According to derived from first-order quasi-harmonic phonons in HSE06 (with r2SCAN's k-mesh correction), double perovskite Ca2AlTaO6 has a thermoelastic relaxation strength at 300 K (HSE06) of 12.79 parts per thousand.